DFT results

Ca2PdSi in R3m
functional: r2SCAN+rVV10
optical dielectric constant (real part, 633 nm): -5.9
imaginary part of the dielectric function at 633 nm: 5.3

orthorhombic Nd$_2$Te$_5$ in #63
functional: r2SCAN+rVV10
optical dielectric constant (real part, 633 nm): 0.94
imaginary part of the dielectric function at 633 nm: 3.1

Sr3Au4Bi4 in Immm
functional: r2SCAN+rVV10
optical dielectric constant (real part, 633 nm): 6.0
imaginary part of the dielectric function at 633 nm: 17

Pd3Ag4Au4 in Immm
functional: r2SCAN meta-GGA
optical dielectric constant (real part, 633 nm): -8.3
imaginary part of the dielectric function at 633 nm: 13

orthorhombic Al$_4$PdBa in #51
functional: r2SCAN meta-GGA
optical dielectric constant (real part, 633 nm): 1.2
imaginary part of the dielectric function at 633 nm: 21

tetragonal AgPtSr$_2$ in #123
functional: r2SCAN meta-GGA
optical dielectric constant (real part, 633 nm): -0.26
imaginary part of the dielectric function at 633 nm: 17

monoclinic CoZrP in #11
functional: r2SCAN meta-GGA
optical dielectric constant (real part, 633 nm): 6.6
imaginary part of the dielectric function at 633 nm: 25

hexagonal AlCoTi in #194
functional: r2SCAN meta-GGA
optical dielectric constant (real part, 633 nm): 11
imaginary part of the dielectric function at 633 nm: 29

hexagonal PdZr$_3$Sc$_3$Te$_2$ in #189
functional: r2SCAN meta-GGA
optical dielectric constant (real part, 633 nm): -0.17
imaginary part of the dielectric function at 633 nm: 21

MgTi3N in Pm-3m
functional: r2SCAN meta-GGA
optical dielectric constant (real part, 633 nm): 5.2
imaginary part of the dielectric function at 633 nm: 24

La3Cu4Zn4 in Immm
functional: r2SCAN meta-GGA
optical dielectric constant (real part, 633 nm): -10
imaginary part of the dielectric function at 633 nm: 15

hexagonal Tm$_5$Ge$_3$C in #193
functional: r2SCAN meta-GGA
optical dielectric constant (real part, 633 nm): 6.5
imaginary part of the dielectric function at 633 nm: 12